First-principles data

r2SCAN+U gives NiLaO2 [P4/mmm, #123] a unit cell volume (Z = 1) of 53.00 Å³.
r2SCAN+U predicts that Cu31YCa15SrO64 [P1, #1] has a unit cell volume (112 atoms) of 1241 Å³.
r2SCAN+rVV10 gives B2SeS2 [P1, #1] a unit-cell volume of 220.2 Å³ and a number of formula units Z of 2.
r2SCAN+rVV10 predicts that Cu2Ga2S3Se [Cm] has a volume of the unit cell of 294.2 Å³ and a number of atoms in the cell of 16.
PET-OMAD-S (machine-learned potential) gives hcp Ag a volume of the conventional unit cell of 33.28 Å³ and a number of atoms in the cell of 2.
r2SCAN predicts that NiLaGe3 [I4mm, #107] has a cell volume of 188.0 Å³ and a number of formula units Z of 2.
PET-OMat-S (machine-learned potential) predicts that L21 Ni2MnSi has a unit-cell volume (Z = 4) of 183.4 Å³ and a volume per atom of 11.46 Å³.
PBEsol gives Mg4Au3 [I4/mmm, #139] a cell volume of 254.9 Å³ and a number of formula units Z of 2.
MACE-MPA-0 (machine-learned potential) predicts that ScTaO4 [Cmc21] has a conventional cell volume (Z = 4) of 312.8 Å³.
r2SCAN predicts that CuFeAg2As2O8 [P-4, #81] has a volume of the unit cell of 196.1 Å³ and a number of formula units Z of 1.
r2SCAN+rVV10 predicts that BiYCaSrO6 [P-1, #2] has a unit-cell volume (20 atoms) of 284.2 Å³.
PBEsol gives ordered In0.5Sc0.5BN2 [I-42m, #121] a unit cell volume (16 atoms) of 153.2 Å³.